| Crystal | Symmetry | Functional | Result |
|---|---|---|---|
| tetragonal NbTa2Si2 | P4/mbm | DFT (PBEsol) | conventional cell volume 155.3 Å³; number of atoms in the cell 10; volume per atom 15.53 Å³ |
| rhombohedral CsLaSTe | R3m | r2SCAN meta-GGA | unit cell volume (hexagonal axes) 455.4 Å³; number of atoms in the cell 12; volume per atom 37.95 Å³ |
| triclinic AlGaCdSe2TeS | P1 | DFT (PBEsol) | unit cell volume 547.6 Å³; number of formula units Z 3 |
| Rb2AgFeCl6 | C2/m | r2SCAN+rVV10 | unit cell volume (Z = 2) 508.8 Å³ |